{"compound": "ilmenite TiSnO3", "method": "the study of doping limits (r2SCAN+rVV10, against HSE06's band edges)", "n-type doping limit (E_CBM − EF) [eV]": 0.42, "p-type pinning level E_pin − E_VBM [eV]": -0.12}
{"compound": "MgZnTe2", "space_group": "P-4m2", "method": "the study of doping limits (r2SCAN, against HSE06's band edges)", "n-type doping limit (E_CBM − EF) [eV]": 0.17, "p-type pinning level E_pin − E_VBM [eV]": -0.08}